{"formula": "Bi₂Ge₃Te₆", "sg": "R3m, No. 160", "case": "p-type conduction", "xc": "HSE06 + SOC", "Seebeck coefficient at 900 K (doping 1e+21 per cm³) [μV/K]": 39}
{"formula": "NiCo₂Fe₃", "sg": "P3m1, No. 156", "xc": "PET-OMat-S (machine-learned potential)", "remark": "not the ground state", "formation energy [eV/atom]": 0.05}
{"formula": "Y₂OSeF₂", "sg": "R3̄m, No. 166", "xc": "PBEsol", "lowest optical phonon at the zone centre (negative if imaginary) [cm⁻¹]": 70.51, "mean electronic relative permittivity": 4.992, "long-wavelength refractive index (mean over directions)": 2.234, "birefringence (extraordinary less ordinary index)": -0.083}
{"formula": "post-perovskite PtCaO₃", "xc": "r2SCAN", "rms displacement at 298 K (O, a) [Å]": 0.070, "rms displacement at 298 K (O, b) [Å]": 0.069, "rms displacement at 298 K (O, c) [Å]": 0.072}